According to GFN1-xTB (tight binding), PbBi2Te2Se2 (P2/m) (-1.5% uniaxial strain along [100]) has a volume per atom of 28 Å3/atom.